PBEsol+DMFT run on NbIr8 (I4/mmm) finished: electronic heat capacity coefficient γ = 18.243 mJ/(mol K²)
r²SCAN, harmonic run on Ca2 Ga1 Si3 (Imm2) finished: ratio of the lowest phonon gap's upper edge to its lower (1 if there is no gap) by r2SCAN = 1.06, zero-point energy by r2SCAN = 39.2 meV per atom, vibrational entropy at 298 K by r2SCAN = 173.4 J/(mol K)
r²SCAN run on Au8 Ga2 Ge1 (C2/m) finished: energy above hull = 55 meV/atom, cohesive energy = 3.39 eV/atom, states at Fermi level = 0.28 per eV per atom, unenhanced Sommerfeld coefficient = 7.4 mJ/(mol K²), density = 14.91 g/cm³, formation energy with spin-orbit coupling = -0.029 eV/atom
r²SCAN run on F6 In1 Sc1 Zn1 (P312) finished: isochoric heat capacity (50 K) = 63.0 J/(mol K), isochoric heat capacity (100 K) = 113.4 J/(mol K), isochoric heat capacity (200 K) = 171.9 J/(mol K), isochoric heat capacity (298 K) = 196.2 J/(mol K), isochoric heat capacity (600 K) = 216.9 J/(mol K), isochoric heat capacity (1000 K) = 221.4 J/(mol K)
r²SCAN run on Ag1 Al4 Au3 Y2 (P-4m2) finished: energy above hull = 0.0 meV/atom, cohesive energy = 4.28 eV/atom, states at Fermi level = 0.41 per eV per atom, unenhanced Sommerfeld coefficient = 9.6 mJ/(mol K²), density = 8.39 g/cm³, formation energy with spin-orbit coupling = -0.732 eV/atom
r²SCAN run on half-Heusler MnNiSb finished: energy above hull = 0.0 meV/atom, cohesive energy = 3.86 eV/atom, states at Fermi level = 0.29 per eV per atom, unenhanced Sommerfeld coefficient = 2.07 mJ/(mol K²), density = 7.65 g/cm³, formation energy with spin-orbit coupling = -0.376 eV/atom [experiment: density = 7530 kg/m³ (C1_b half-Heusler)]
r²SCAN run on Ir1 V8 (I4/mmm) finished: energy above hull = 20 meV/atom, cohesive energy = 5.20 eV/atom, states at Fermi level = 1.08 per eV per atom, unenhanced Sommerfeld coefficient = 22.86 mJ/(mol K²), density = 8.36 g/cm³, formation energy with spin-orbit coupling = -0.258 eV/atom
PBEsol+DMFT run on 1T-VS2 finished: electronic heat capacity coefficient γ = 7.521 mJ/(mol K²)
r²SCAN+rVV10 run on Au1 Bi1 Sr1 (P63mc) finished: energy above hull = 0.0 meV/atom, cohesive energy = 3.60 eV/atom, states at Fermi level = 0.03 per eV per atom, unenhanced Sommerfeld coefficient = 0.24 mJ/(mol K²), density = 9.37 g/cm³, formation energy with spin-orbit coupling = -0.811 eV/atom
r²SCAN run on Zr3CN2 (Immm) finished: energy above hull = 0.0 meV/atom, cohesive energy = 7.39 eV/atom, states at Fermi level = 0.28 per eV per atom, unenhanced Sommerfeld coefficient = 4.02 mJ/(mol K²), density = 7.00 g/cm³
r²SCAN run on La1 Pd9 Y2 (R-3m) finished: energy above hull = 102 meV/atom, cohesive energy = 4.85 eV/atom, states at Fermi level = 0.50 per eV per atom, unenhanced Sommerfeld coefficient = 14.0 mJ/(mol K²), density = 9.53 g/cm³
r²SCAN run on Hf1 Ni1 Rh1 Zr1 (F-43m) finished: energy above hull = 123 meV/atom, cohesive energy = 6.12 eV/atom, states at Fermi level = 0.86 per eV per atom, unenhanced Sommerfeld coefficient = 8.16 mJ/(mol K²), density = 10.64 g/cm³, formation energy with spin-orbit coupling = -0.584 eV/atom
PET-MAD, harmonic, at constant volume, on a structure that the potential relaxed and DFT didn't run on La3 Sb1 Si3 (Cmcm) finished: harmonic heat capacity at 298 K by a learned potential = 165.9 J/(mol K)
r²SCAN, quasi-harmonic to first order, at constant pressure, with the electrons' part, if any run on Al3 Ba1 Nd1 O7 (Cmm2) finished: heat capacity at constant pressure at 300 K by r2SCAN = 216 J/(mol K)
r²SCAN run on Au2 Mg1 Sr2 (C2/m) finished: energy above hull = 23 meV/atom, cohesive energy = 3.11 eV/atom, states at Fermi level = 0.51 per eV per atom, unenhanced Sommerfeld coefficient = 6.00 mJ/(mol K²), density = 6.98 g/cm³, formation energy with spin-orbit coupling = -0.693 eV/atom
r²SCAN run on As1 Ge2 Pd8 (Immm) finished: energy above hull = 69 meV/atom, cohesive energy = 4.32 eV/atom, states at Fermi level = 0.33 per eV per atom, unenhanced Sommerfeld coefficient = 8.5 mJ/(mol K²), density = 10.62 g/cm³
r²SCAN run on Ag4 Au1 In1 (Cmmm) finished: energy above hull = 16 meV/atom, cohesive energy = 2.97 eV/atom, states at Fermi level = 0.27 per eV per atom, unenhanced Sommerfeld coefficient = 3.90 mJ/(mol K²), density = 11.41 g/cm³, formation energy with spin-orbit coupling = -0.085 eV/atom
r²SCAN run on Mg1 Ni4 Zn3 (P4/mmm) finished: energy above hull = 20 meV/atom, cohesive energy = 3.31 eV/atom, states at Fermi level = 0.27 per eV per atom, unenhanced Sommerfeld coefficient = 4.96 mJ/(mol K²), density = 7.89 g/cm³
r²SCAN run on Ru4 Ti5 Zr1 (P4/mmm) finished: energy above hull = 26 meV/atom, cohesive energy = 6.08 eV/atom, states at Fermi level = 0.41 per eV per atom, unenhanced Sommerfeld coefficient = 9.8 mJ/(mol K²), density = 7.90 g/cm³
r²SCAN run on Cu2 Ga4 La3 (Cm) finished: energy above hull = 30 meV/atom, cohesive energy = 4.02 eV/atom, states at Fermi level = 0.47 per eV per atom, unenhanced Sommerfeld coefficient = 9.99 mJ/(mol K²), density = 6.93 g/cm³
r²SCAN, harmonic, at constant volume run on Cu1 Hg1 I1 Te1 (Pna21), element: Cu finished: harmonic heat capacity at 298 K by r2SCAN = 97.6 J/(mol K)
r²SCAN+rVV10 run on Cu2ZnSnTe2Se2 (Fmm2) finished: isochoric heat capacity (50 K) = 80.8 J/(mol K), isochoric heat capacity (100 K) = 145.6 J/(mol K), isochoric heat capacity (200 K) = 183.2 J/(mol K), isochoric heat capacity (298 K) = 192.0 J/(mol K), isochoric heat capacity (600 K) = 197.6 J/(mol K), isochoric heat capacity (1000 K) = 199.2 J/(mol K)
r²SCAN+rVV10 run on Cd1 Mg1 Te2 (Pmn21) finished: vibrational entropy (50 K) = 36.0 J/(mol K), vibrational entropy (100 K) = 77.2 J/(mol K), vibrational entropy (200 K) = 134.8 J/(mol K), vibrational entropy (298 K) = 172.0 J/(mol K), vibrational entropy (600 K) = 240.0 J/(mol K), vibrational entropy (1000 K) = 290.8 J/(mol K)
PBEsol+DMFT run on C2 N2 Nb1 Zr3 (Cmmm), on the lattice of HfZr3C2N2 finished: electronic heat capacity coefficient γ = 6.776 mJ/(mol K²)
PBEsol+DMFT run on Ir3Ni (P4/mmm) finished: electronic heat capacity coefficient γ = 11.148 mJ/(mol K²)
a learned potential, harmonic, at constant volume, without any electrons' part, on a structure that the potential relaxed and DFT didn't run on Be1 Na1 P1 (P63/mmc) finished: harmonic heat capacity at 298 K by a learned potential = 60.3 J/(mol K)
r²SCAN+U run on Co2 F6 Ni1 (P42/mnm) finished: vibrational entropy (50 K) = 10.8 J/(mol K), vibrational entropy (100 K) = 49.5 J/(mol K), vibrational entropy (200 K) = 135.0 J/(mol K), vibrational entropy (298 K) = 205.2 J/(mol K), vibrational entropy (600 K) = 349.2 J/(mol K), vibrational entropy (1000 K) = 460.8 J/(mol K)
PBEsol+DMFT run on CoPt4 (I4/mmm), -0.8% biaxial strain in the (001) plane finished: electronic heat capacity coefficient γ = 58.75 mJ/(mol K²)
r²SCAN, harmonic run on Al7 Ni16 Zr6 (Fm-3m) finished: ratio of the lowest phonon gap's upper edge to its lower (1 if there is no gap) by r2SCAN = 1.25, zero-point energy by r2SCAN = 39.6 meV per atom, vibrational entropy at 298 K by r2SCAN = 800 J/(mol K)
r²SCAN+rVV10 run on Ag2 Cl6 Sn1 (R-3) finished: isochoric heat capacity (50 K) = 88.2 J/(mol K), isochoric heat capacity (100 K) = 152.1 J/(mol K), isochoric heat capacity (200 K) = 198.9 J/(mol K), isochoric heat capacity (298 K) = 212.4 J/(mol K), isochoric heat capacity (600 K) = 221.4 J/(mol K), isochoric heat capacity (1000 K) = 223.2 J/(mol K)
r²SCAN run on La4AuZn3 (P4/mmm) finished: energy above hull = 11 meV/atom, cohesive energy = 3.41 eV/atom, states at Fermi level = 0.90 per eV per atom, unenhanced Sommerfeld coefficient = 17.04 mJ/(mol K²), density = 7.42 g/cm³, formation energy with spin-orbit coupling = -0.465 eV/atom
r²SCAN run on Rb3AuGe4 (Pmmn) finished: isochoric heat capacity (50 K) = 112.8 J/(mol K), isochoric heat capacity (100 K) = 161.6 J/(mol K), isochoric heat capacity (200 K) = 188.0 J/(mol K), isochoric heat capacity (298 K) = 193.6 J/(mol K), isochoric heat capacity (600 K) = 198.4 J/(mol K), isochoric heat capacity (1000 K) = 199.2 J/(mol K)